Computed values

Calculations on tetragonal Pd₃TiLa₂Sb₄ (space group P4̄m2) with r²SCAN yield an E_above_hull of 99 meV per atom, an E_coh per atom of 4.40 eV atom⁻¹, a density of states at the Fermi level of 0.38 per eV per atom, a bare linear specific-heat coefficient γ_b of 8.9 mJ/(mol K²), a density ρ of 8.03 g/cm3 and a formation energy with SOC of -0.889 eV atom⁻¹.

Calculations on hexagonal Al₆Ga₂Ru (space group P6̄2m) with PBEsol+DMFT yield an electronic heat capacity coefficient of 6.300 mJ/(mol K²).

With r²SCAN, we obtain for rhombohedral BiSnP₂ (space group R3̄m) an E_above_hull of 111 meV per atom, an E_coh per atom of 3.00 eV atom⁻¹, a density of states at the Fermi level of 0.41 per eV per atom, a bare linear specific-heat coefficient γ_b of 3.84 mJ/(mol K²), a density ρ of 7.05 g/cm3 and a formation energy with SOC of 0.130 eV atom⁻¹.

With r²SCAN, we obtain for orthorhombic SnPtY (space group Pnma) an E_above_hull of 12 meV per atom, an E_coh per atom of 5.52 eV atom⁻¹, a density of states at the Fermi level of 0.42 per eV per atom, a bare linear specific-heat coefficient γ_b of 2.97 mJ/(mol K²), a density ρ of 10.21 g/cm3 and a formation energy with SOC of -1.158 eV atom⁻¹.

Calculations on orthorhombic MoWO₄ (space group Cmmm) (-1.5% uniaxial deformation along [001]) with PBEsol+DMFT yield an electronic heat capacity coefficient of 4.656 mJ/(mol K²).

Calculations on wurtzite-stannite MgCu₂SiSe₄ with r2SCAN, quasi-harmonic to first order, at constant pressure, with the electrons' part, if any yield a r2SCAN-calculated heat capacity Cp at 300 K of 186.4 J/(mol K).

With r²SCAN, we obtain for orthorhombic NiTaAs (space group Pnma) an E_above_hull of 36 meV per atom, an E_coh per atom of 5.61 eV atom⁻¹, a density of states at the Fermi level of 0.12 per eV per atom, a bare linear specific-heat coefficient γ_b of 0.84 mJ/(mol K²), a density ρ of 12.41 g/cm3 and a formation energy with SOC of -0.450 eV atom⁻¹.

With r²SCAN, we obtain for parkerite-type Bi₂Pd₃Se₂ an E_above_hull of 0.0 meV per atom, an E_coh per atom of 3.51 eV atom⁻¹, a density of states at the Fermi level of 0.28 per eV per atom, a bare linear specific-heat coefficient γ_b of 4.69 mJ/(mol K²), a density ρ of 9.52 g/cm3 and a formation energy with SOC of -0.345 eV atom⁻¹.

With PBEsol+DMFT, we obtain for TaCo6Cu (space group P4/mmm) (+3% uniaxial strain along [001], other dimensions held) an electronic heat capacity coefficient of 89.68 mJ/(mol K²).

With r2SCAN+rVV10, we obtain for orthorhombic La₅Sb₄Te (space group Immm) an E_above_hull of 3 meV per atom, an E_coh per atom of 5.10 eV atom⁻¹, a density of states at the Fermi level of 0.27 per eV per atom, a bare linear specific-heat coefficient γ_b of 6.3 mJ/(mol K²), a density ρ of 6.28 g/cm3 and a formation energy with SOC of -1.621 eV atom⁻¹.

When Zn2Zr3 (P42/mnm) is measured, the density is 6.62 g/cm³ (single crystal, X-ray density). Calculations on tetragonal Zn₂Zr₃ (space group P4/mmm) with r²SCAN yield an E_above_hull of 14 meV per atom, an E_coh per atom of 4.25 eV atom⁻¹, a density of states at the Fermi level of 0.55 per eV per atom, a bare linear specific-heat coefficient γ_b of 6.50 mJ/(mol K²) and a density ρ of 6.91 g/cm3.

As measured, Ni3Al (Pm-3m) has a standard entropy of 27.2 cal/(mol K) (AuCu3 type, 298 K). With r²SCAN, we obtain for gamma′-Ni3Al (space group Pm-3m) a vibrational entropy S_vib at T = 50 K of 3.6 J/(mol K), a vibrational entropy S_vib at T = 100 K of 22.4 J/(mol K), a vibrational entropy S_vib at T = 200 K of 66.4 J/(mol K), a vibrational entropy S_vib at T = 298 K of 100.0 J/(mol K), a vibrational entropy S_vib at T = 600 K of 166.0 J/(mol K) and a vibrational entropy S_vib at T = 1000 K of 216.0 J/(mol K).

With r²SCAN, we obtain for Ca2Pd3Ga5 (space group Ibam) an E_above_hull of 0.0 meV per atom, an E_coh per atom of 3.78 eV atom⁻¹, a density of states at the Fermi level of 0.38 per eV per atom, a bare linear specific-heat coefficient γ_b of 8.9 mJ/(mol K²) and a density ρ of 6.65 g/cm3.

With PBEsol+DMFT, we obtain for tetragonal Ga₃Co₄Hf (space group P4/mmm) an electronic heat capacity coefficient of 15.896 mJ/(mol K²).

Calculations on La2Co2PbSi (space group P4mm) (on the lattice of La2Co2GeSi) with PBEsol+DMFT yield an electronic heat capacity coefficient of 26.892 mJ/(mol K²).

In experiments on Al3Sc (Pm-3m), the density is 3.032 g/cm³ (X-ray density). Calculations on rhombohedral Al₃Sc (space group R3̄m) with r²SCAN yield an E_above_hull of 26 meV per atom, an E_coh per atom of 4.16 eV atom⁻¹, a density of states at the Fermi level of 0.29 per eV per atom, a bare linear specific-heat coefficient γ_b of 2.76 mJ/(mol K²) and a density ρ of 3.05 g/cm3.